First-principles data

1. EuPO3F (P2_1/m, No. 11): r2SCAN+rVV10 (remark: the magnetic order is undecided) net magnetic moment 7.00 μB/formula unit
2. MnS2 (R-3m, No. 166): rMS-RPBEl (remark: other calculations of this phase find no net moment) net magnetic moment 2.98 μB/formula unit
3. K2Li3Ba2Al3As6 (P-4m2, No. 115): r2SCAN+rVV10 net magnetic moment 0.00 μB/formula unit
4. Fe3Al4 (C2/m): DFT-r2SCAN net magnetic moment 0.00 μB/formula unit
5. Nb4MnFe3 (Im-3m, No. 229): HISS (remark: another spin order may be lower) net magnetic moment 4.23 μB/formula unit
6. SrLaSiO3N (Pnma): SCAN net magnetic moment 0.00 μB/formula unit
7. CHAsO (Pmn2_1, No. 31): optB86b-vdW net magnetic moment 0.00 μB/formula unit
8. Be3Nb2N4 (P-3m1, No. 164): DFT-r2SCAN net magnetic moment 0.00 μB/formula unit
9. MgVO3 (Cmcm, No. 63): PBE0 (remark: other calculations of this phase find no net moment) net magnetic moment 1.0 μB/formula unit
10. Al2GeSe (I-42d, No. 122): DFT-HSE06 net magnetic moment 0.00 μB/formula unit
11. LuIn3Al8Sb12 (P1, No. 1): HSEsol net magnetic moment 0.00 μB/formula unit
12. CsYMnCl6 (P-31c, No. 163): DFT-HSE06 (remark: another spin order may be lower) net magnetic moment 5.00 μB/formula unit